DFT results

r2SCAN predicts that Ga16 Ir7 Sc6 (Fm-3m, No. 225) has a Sc 3d PDOS at E_F (states/eV/Sc atom) of 0.95, an Ir 5d PDOS at E_F (states/eV/Ir atom) of 0.42, a Ga 4s PDOS at E_F (states/eV/Ga atom) of 0.063 and a Ga 4p PDOS at E_F (states/eV/Ga atom) of 0.29.
r2SCAN+rVV10 predicts that Nb4MoSe10 (R3m) has a Nb 4d PDOS at E_F (states/eV/Nb atom) of 0.85, a Mo 4d PDOS at E_F (states/eV/Mo atom) of 0.088 and a Se 4p PDOS at E_F (states/eV/Se atom) of 0.097.
r2SCAN gives La12Ir6Sn (Im-3) a La 5d PDOS at E_F (states/eV/La atom) of 0.51, a La 4f PDOS at E_F (states/eV/La atom) of 0.036, an Ir 5d PDOS at E_F (states/eV/Ir atom) of 0.20, a Sn 5s PDOS at E_F (states/eV/Sn atom) of 0.002 and a Sn 5p PDOS at E_F (states/eV/Sn atom) of 0.051.
r2SCAN+U predicts that Ba1 Cu3 O12 Pd4 (Im-3, No. 204) has a Ba 5d PDOS at E_F (states/eV/Ba atom) of 0.015, a Cu 3d PDOS at E_F (states/eV/Cu atom) of 0.19, a Pd 4d PDOS at E_F (states/eV/Pd atom) of 0.16 and an O 2p PDOS at E_F (states/eV/O atom) of 0.19.